We ran r2SCAN meta-GGA on monoclinic FePdNi (C2/m) and found that its shortest distance from Pd to another atom is 2.562 Å.